PbSiO3 in No. 221; r²SCAN; unit cell volume 51.05 Å³; number of formula units Z 1